First-principles data

Task: estimate the r2SCAN result for Bi2Mg4O [I4/mmm, #139].
Answer: cell volume V (14 atoms) 284.1 Å³

Task: estimate the HSE06 result for Mg4Au4Al3Ga [P-43m].
Answer: unit-cell volume 240.0 Å³, number of atoms in the cell 12 and volume per atom 20.00 Å³

Q: What does r2SCAN give for As2MgO6 [P4_2/mnm, #136]?
A: The volume of the conventional unit cell is 168.8 Å³ and the number of atoms in the cell is 18.

Q: What does r2SCAN give for Ba3Hf2InO9 [P-3m1, #164]?
A: The cell volume is 222.9 Å³ and the number of formula units Z is 1.

Q: What does r2SCAN+rVV10 give for Na3Pa2Se6Tl [C2/m, #12]?
A: The unit-cell volume is 659.8 Å³ and the number of atoms in the cell is 24.

Task: estimate the PBEsol result for AlGaHf2In2Ti2 [Pmm2, #25].
Answer: unit cell volume 290.7 Å³, number of formula units Z 2 and volume per atom 18.17 Å³

Q: What does r2SCAN give for Au5Rh [Cm, #8]?
A: The volume of the conventional unit cell (Z = 2) is 203.6 Å³.

Q: What does r2SCAN give for ScPtGa4 [Cmcm]?
A: The unit cell volume is 412.8 Å³ and the number of formula units Z is 4.